First-principles data

r²SCAN run on GaVO4 (space group C2/m) finished: largest ωLO among the polar modes = 1058 cm-1
r²SCAN run on MgO (space group Fm3̄m, no. 225) finished: largest ωLO among the polar modes = 719 cm-1 [lab value: zone-centre LO phonon = 718 cm⁻¹ (NaCl type)]
r²SCAN run on InAlO₃ (space group P6₃/mmc, no. 194) finished: largest ωLO among the polar modes = 780 cm-1
r²SCAN run on Sc2SiO5 (space group I41/amd) finished: largest ωLO among the polar modes = 1016 cm-1
r²SCAN run on Mg2MoO4(SeO3) (space group P21) finished: largest ωLO among the polar modes = 985 cm-1
r2SCAN+U run on LaCo₃O₆ (space group C2/m, no. 12) finished: largest ωLO among the polar modes = 700 cm-1
r2SCAN+U and HSE06 run on MnAsO₄·H₂O (space group C2/c, no. 15) finished: largest ωLO among the polar modes = 3332 cm-1
r²SCAN run on YSc(BO₃)₂ (space group R3̄, no. 148) finished: largest ωLO among the polar modes = 1380 cm-1
r2SCAN and r2SCAN+rVV10 run on (H₃O)CdCl₃ (space group Pnma, no. 62) finished: largest ωLO among the polar modes = 3222 cm-1
r2SCAN+U and HSE06 run on MnFe₃O₅ (space group Cmcm, no. 63) finished: largest ωLO among the polar modes = 647 cm-1
r²SCAN run on CaCO₃ (space group P321, no. 150) finished: largest ωLO among the polar modes = 1560 cm-1
r²SCAN run on SmAsO4 (space group I41/a) finished: largest ωLO among the polar modes = 891 cm-1
r²SCAN run on NaSi (space group C2/c) finished: largest ωLO among the polar modes = 504 cm-1
r2SCAN and r2SCAN+rVV10 run on MgBeTe2 (space group Pmn21) finished: largest ωLO among the polar modes = 475 cm-1
r²SCAN run on Sr₂VO₄Cl (space group Pbcm, no. 57) finished: largest ωLO among the polar modes = 916 cm-1
r2SCAN+U and HSE06 run on Na₂MnP₂O₇ (space group P1̄, no. 2) finished: largest ωLO among the polar modes = 1245 cm-1
r²SCAN run on BaSr(O₂)₂ (space group C2/m, no. 12) finished: largest ωLO among the polar modes = 388 cm-1
r2SCAN and r2SCAN+rVV10 run on SbAsSe₃ (space group Pnma, no. 62) finished: largest ωLO among the polar modes = 241 cm-1
r2SCAN and r2SCAN+rVV10 run on BaErAgSe₃ (space group Cmcm, no. 63) finished: largest ωLO among the polar modes = 199 cm-1
r2SCAN+U and HSE06 run on Ni₂PdO₄ (space group Cmmm, no. 65) finished: largest ωLO among the polar modes = 661 cm-1
r²SCAN run on HfSnO4 (space group I-4m2) finished: largest ωLO among the polar modes = 763 cm-1
r2SCAN+U and HSE06 run on SrLaVO₄ (space group I4mm, no. 107) finished: largest ωLO among the polar modes = 751 cm-1
r²SCAN run on Na₂HPO₃ (space group P2₁/c, no. 14) finished: largest ωLO among the polar modes = 2428 cm-1
r2SCAN and HSE06 run on K₃MnH₅ (space group I4/mcm, no. 140) finished: largest ωLO among the polar modes = 1459 cm-1